At the r²SCAN level, calcium iodide (CaI2) (Pnma, no. 62) shows a volume of the unit cell (12 atoms) of 508.6 Å³ and a volume per atom of 42.39 Å³.
At the r²SCAN level, Pd3S2 (R32) shows a volume of the unit cell (hexagonal axes, 15 atoms) of 257.6 Å³.
At the PET-OMat-S (machine-learned potential) level, Nb3VMo4 (P4/mmm, no. 123) shows a unit cell volume (Z = 1) of 130.7 Å³.
According to r²SCAN, VWO4 (Pbcn, no. 60) has a unit cell volume (24 atoms) of 252.0 Å³.
According to r²SCAN, carbon dioxide (CO2) (C2/m, no. 12) has a volume of the unit cell (72 atoms) of 728.1 Å³.
At the CHGNet 0.3.0 (machine-learned potential) level, AlIn3P4 (P-43m, no. 215) shows a cell volume V of 195.9 Å³ and a number of formula units Z of 1.
At the vdW-DF level, InB4P2As3 (Imm2, no. 44) shows a unit cell volume (20 atoms) of 323.0 Å³.
At the r²SCAN level, Hf2ZrN4 (Pnma, no. 62) shows a cell volume (Z = 4) of 335.4 Å³.
At the r2SCAN+rVV10 level, CaCl2·2H2O (Pbcn, no. 60) shows a volume of the unit cell of 506.9 Å³ and a number of formula units Z of 4.
According to PBEsol, Ag4ZnIn2 (C2/m, no. 12) has a unit-cell volume (Z = 2) of 261.2 Å³.
At the r²SCAN level, ZrHgS2 (C2/c, no. 15) shows a unit cell volume (Z = 4) of 432.3 Å³ and a volume per atom of 27.02 Å³.
At the rVV10 level, rhombohedral aluminum carbide shows a unit-cell volume (hexagonal axes) of 246.8 Å³ and a number of formula units Z of 3.
According to PBEsol, MnFePtNi (P3m1, no. 156) (remark: doubtful) has a unit-cell volume (Z = 1) of 47.31 Å³ and a volume per atom of 11.83 Å³.
At the HSE06 level, WMo3 (P4/nmm, no. 129) shows a unit cell volume of 124.0 Å³ and a number of formula units Z of 2.
At the PET-OMat-S (machine-learned potential) level, diamond cubic silicon (Fd-3m, no. 227) shows a cell volume V (8 atoms) of 163.4 Å³.
At the r2SCAN+rVV10 level, TaNb2Sb (P4/nmm, no. 129) shows a cell volume of 155.8 Å³ and a number of formula units Z of 2.
According to HSE06, SmPt2Zn2 (P4/mmm, no. 123) has a unit-cell volume of 95.42 Å³ and a number of atoms in the cell of 5.
At the r²SCAN level, Ni4GeSi3 (R3) shows a cell volume (hexagonal axes) of 276.8 Å³, a number of formula units Z of 3 and a volume per atom of 11.53 Å³.
According to PBE, lead titanate (PbTiO3) (Amm2, no. 38) has a unit cell volume of 131.1 Å³ and a number of atoms in the cell of 10.
According to PBEsol, Mg5Zn3S8 (R3m, no. 160) has a cell volume (hexagonal axes) of 806.1 Å³ and a number of formula units Z of 3.
At the r²SCAN level, trigonal lithium niobate shows a cell volume V (hexagonal axes) of 323.6 Å³ and a number of formula units Z of 6.
According to r²SCAN, InAlB2P4 (Pm) has a cell volume V of 137.0 Å³, a number of formula units Z of 1 and a volume per atom of 17.13 Å³.
According to r²SCAN, WIr3Co2 (C2/m, no. 12) has a volume of the unit cell (Z = 2) of 162.1 Å³ and a volume per atom of 13.51 Å³.
At the PBEsol level, Y2VIr3 (R-3m) shows a unit-cell volume (hexagonal axes) of 312.1 Å³ and a number of formula units Z of 3.